PET-OMat-S (machine-learned potential) run on Co2Pt5Pd3Si5 (cobalt platinum palladium silicide) (No. 160) finished: heat of formation = -0.22 eV/atom
SG4 run on TaNbW2BC (No. 1) finished: heat of formation = -0.36 eV/atom
DFT-r2SCAN run on intermetallic La2Zn3Ga6 (No. 189) finished: heat of formation = -0.49 eV/atom
MS-PBEl run on Nb5V3C3N5 (No. 156) (remark: doubtful: it includes the strain energy of another functional's geometry) finished: heat of formation = -0.71 eV/atom
DFT-r2SCAN run on BaCrO4 (barium chromium oxide) (No. 63) finished: heat of formation = -2.55 eV/atom [observed: BaCrO4 (Pnma): formation enthalpy = -1446 kJ/mol, or -2.4978 eV/atom (298 K)]
DFT-r2SCAN run on Na3MnAs2 (sodium manganese arsenide) (No. 72) finished: heat of formation = -0.54 eV/atom
DFT-r2SCAN run on intermetallic Ta3Nb6Mo (No. 11) finished: heat of formation = -0.03 eV/atom
AM05 run on intermetallic In4AuCu (No. 97) finished: heat of formation = -0.09 eV/atom
DFT-r2SCAN run on HfZnSi (hafnium zinc silicide) (No. 62) finished: heat of formation = -0.51 eV/atom
DFT-r2SCAN run on TiPdSi (Pnma) finished: heat of formation = -0.87 eV/atom
DFT (LDA) run on Sc6Ga2N (Fm-3m) (remark: doubtful: it includes the strain energy of another functional's geometry) finished: heat of formation = -0.91 eV/atom
r2SCAN+D3(BJ) run on InSb3SSe5 (No. 8) finished: heat of formation = -0.39 eV/atom
DFT-r2SCAN run on TiTaN2 (titanium tantalum nitride) (No. 123) finished: heat of formation = -1.50 eV/atom
DFT-HSE06 run on olivine-type Cd2GeO4 (No. 62) finished: heat of formation = -1.43 eV/atom
DFT-r2SCAN run on Na2Cu2Si4O11 (P-1) finished: heat of formation = -2.38 eV/atom
DFT-r2SCAN run on A-type Nd2O3 finished: heat of formation = -3.63 eV/atom [observed: formation enthalpy = -435 kcal/mol (298 K)]
r2SCAN+U run on columbite-type NiV2O6 finished: heat of formation = -2.10 eV/atom
r2SCAN+U run on CsSrFe3O6 (cesium strontium iron oxide) (No. 29) finished: heat of formation = -2.03 eV/atom
DFT-r2SCAN run on intermetallic Y2MgZn2 (No. 65) finished: heat of formation = -0.31 eV/atom
r2SCAN+rVV10 run on RbNaCd3S4 (rubidium sodium cadmium sulfide) (No. 8) finished: heat of formation = -0.97 eV/atom
DFT-r2SCAN run on Pb5ZrTi4O15 (lead zirconium titanium oxide) (No. 35) finished: heat of formation = -2.57 eV/atom
DFT-r2SCAN run on ScZr2N3 (I4/mmm) finished: heat of formation = -2.04 eV/atom
optB88-vdW run on SnGe3 (tin germanide) (No. 63) finished: heat of formation = 0.02 eV/atom
DFT-HSE06 run on Ti2IrPtNi2Al2 (No. 115) finished: heat of formation = -0.90 eV/atom